[r2SCAN] Pd4In3Sn in #229: nearest neighbours (Pd–In) = 2.84 Å, nearest neighbours (Pd–Sn) = 2.84 Å